Simulation summary

According to DFT (r2SCAN), tetragonal CaPt4Au8 (#139) has an avg. Bader vol. (Ca) of 13.5 Å3, an avg. Bader vol. (Pt) of 17.4 Å3 and an avg. Bader vol. (Au) of 19.5 Å3.

According to r2SCAN+U, triclinic Ni2CrV3(PO4)6 (#1) has an avg. Bader vol. (Ni) of 10.3 Å3, an avg. Bader vol. (Cr) of 7.5 Å3, an avg. Bader vol. (V) of 7.1 Å3, an avg. Bader vol. (P) of 2.8 Å3 and an avg. Bader vol. (O) of 14.7 Å3.

At the r2SCAN+U level, LuTiO3 perovskite shows an avg. Bader vol. (Lu) of 11.6 Å3, an avg. Bader vol. (Ti) of 7.8 Å3 and an avg. Bader vol. (O) of 12.3 Å3.

According to DFT (r2SCAN), Sc3RuPt2 (P-3m1) has an avg. Bader vol. (Sc) of 10.0 Å3, an avg. Bader vol. (Ru) of 22.5 Å3 and an avg. Bader vol. (Pt) of 25.2 Å3.

According to DFT (r2SCAN), Ba2Au7Ge (P-4m2) has an avg. Bader vol. (Ba) of 26.2 Å3, an avg. Bader vol. (Au) of 24.5 Å3 and an avg. Bader vol. (Ge) of 20.6 Å3.

According to r2SCAN+rVV10, monoclinic RbThSe2F (#11) has an avg. Bader vol. (Rb) of 28.5 Å3, an avg. Bader vol. (Th) of 21.7 Å3, an avg. Bader vol. (Se) of 42.7 Å3 and an avg. Bader vol. (F) of 17.6 Å3.

According to DFT (r2SCAN), rhombohedral GaAlF6 (#148) has an avg. Bader vol. (Ga) of 6.3 Å3, an avg. Bader vol. (Al) of 3.0 Å3 and an avg. Bader vol. (F) of 13.2 Å3.

According to DFT (r2SCAN), ScCo4Sb2 (P42/mnm) has an avg. Bader vol. (Sc) of 11.7 Å3, an avg. Bader vol. (Co) of 12.7 Å3 and an avg. Bader vol. (Sb) of 23.5 Å3.

At the r2SCAN+rVV10 level, cubic Cs2Po (#225) shows an avg. Bader vol. (Cs) of 44.9 Å3 and an avg. Bader vol. (Po) of 72.8 Å3.

According to DFT (r2SCAN), tetragonal strontium magnesium tetrafluoride (#88) has an avg. Bader vol. (Sr) of 15.9 Å3, an avg. Bader vol. (Mg) of 5.0 Å3 and an avg. Bader vol. (F) of 16.0 Å3.

At the DFT (r2SCAN) level, tetragonal Ba2CaAu3Sn4 (#115) shows an avg. Bader vol. (Ba) of 28.2 Å3, an avg. Bader vol. (Ca) of 14.8 Å3, an avg. Bader vol. (Au) of 30.7 Å3 and an avg. Bader vol. (Sn) of 29.6 Å3.

At the r2SCAN+U level, tetragonal CuNiTeO6 (#102) shows an avg. Bader vol. (Cu) of 7.6 Å3, an avg. Bader vol. (Ni) of 7.4 Å3, an avg. Bader vol. (Te) of 8.7 Å3 and an avg. Bader vol. (O) of 11.3 Å3.

According to DFT (r2SCAN), monoclinic Ca3N4 (#12) has an avg. Bader vol. (Ca) of 12.9 Å3 and an avg. Bader vol. (N) of 17.3 Å3.

At the r2SCAN+rVV10 level, Tl3InSb2Se6 (C2/m) shows an avg. Bader vol. (Tl) of 29.9 Å3, an avg. Bader vol. (In) of 17.2 Å3, an avg. Bader vol. (Sb) of 22.4 Å3 and an avg. Bader vol. (Se) of 30.2 Å3.